First-principles data

Compound; Symmetry; Case; Functional; Cleavage energy [J m-2]
1T-TaS2; -; ultrathin sheet, 4-layer stack; PBE+D3(BJ); 0.62
BN; Fmm2, orthorhombic; ultrathin sheet, 1L; rev-vdW-DF2; 0.33
ScGe2SbS5; P3m1; sheet, 2 layers; rVV10; 0.50
BiSbSe3; R3m; sheet, 1 layer; PET-OMat-S+D3(BJ) (machine-learned potential); 0.37